Computed values

compound & symmetry & system & functional & result & measured \\
\hline
Sr2Y2Ge2O & I4/mmm & - & DFT (r2SCAN) & elastic constant C$_{11}$ 138 GPa; elastic constant C$_{12}$ 41.6 GPa; elastic constant C$_{13}$ 24.2 GPa; elastic constant C$_{33}$ 96.2 GPa; elastic constant C$_{44}$ 35.4 GPa; elastic constant C$_{66}$ 61.6 GPa & - \\
Pb$_2$SrO$_2$Cl$_2$ & C2/m, No. 12 & - & vdW-DF-cx & lowest zone-center optical phonon frequency (negative if imaginary) 51.76 1/cm & - \\
Co$_7$Hf$_4$Ge$_6$ & Im$\bar{3}$m, No. 229 & - & DFT (r2SCAN) & root-mean-square displacement of Hf along one axis at 0 K 0.031 Å; root-mean-square displacement of Co along one axis at 0 K 0.039 Å; root-mean-square displacement of Ge along one axis at 0 K 0.036 Å & - \\
UScMg$_2$O$_6$ & R3, No. 146 & - & hybrid DFT (HSE06) & theoretical band gap 4.02 eV & - \\
lithium niobate-type TiMgO$_3$ & - & electrons & r²SCAN with spin–orbit coupling & maximum S²σ/τ at 300 K 36 ×10¹⁰ W/(m K² s); maximum S²σ/τ at 600 K 48 ×10¹⁰ W/(m K² s); maximum S²σ/τ at 900 K 48 ×10¹⁰ W/(m K² s) & - \\
MoRbBr$_6$ & C2/c, No. 15 & - & r²SCAN+U+rVV10 shifted to the HSE06 gap & principal refractive index at 589 nm (axis close to the bc-plane normal) 1.34; refractive index n$_b$ at 589 nm 1.83; 589 nm refractive index for polarization 3° off the c-axis 2.12 & - \\
ThOI$_2$ & R3m, No. 160 & - & rev-vdW-DF2 & formation energy -2.58 eV atom⁻¹ & ThOI2 (phase not stated): formation enthalpy -2.5931 eV/atom (298.15 K) \\
Ta6W & C2/m & +4.5% biaxial strain in the (010) plane & EAM (force field) & V/N 18.2 Å³ per atom & - \\
ZnHg$_4$SeTe$_4$ & R3m, No. 160 & - & PET-OMAD-S (machine-learned potential) & lowest zone-center optical phonon frequency (negative if imaginary) 13.67 1/cm & - \\
NpCu2Ge2 & I4/mmm & - & DFT (r2SCAN) & Cu–Ge nearest-neighbor distance 2.43 Å; Np–Ge nearest-neighbor distance 3.15 Å & - \\
Pt2Si & P-62m & electrons & HSE06 with spin–orbit coupling & Seebeck coefficient at 600 K and a carrier concentration of 1e+18 cm⁻³ 15 μV/K; Seebeck coefficient at 600 K and a carrier concentration of 1e+19 cm⁻³ 15 μV/K; Seebeck coefficient at 600 K and a carrier concentration of 1e+20 cm⁻³ 15 μV/K; Seebeck coefficient at 600 K and a carrier concentration of 1e+21 cm⁻³ 16 μV/K & - \\
Cu$_2$NaF$_6$ & C2/m, No. 12 & - & r²SCAN shifted to the HSE06 gap & zero-frequency electronic refractive index 2.22; electronic contribution to the dielectric constant 4.93; RI at 589 nm 1.39; zero-frequency electronic birefringence Δn(0) 1.469; Δn at 589 nm 0.999; photon energy at which the direct absorption coefficient reaches 1 μm⁻¹ 1.01 eV & - \\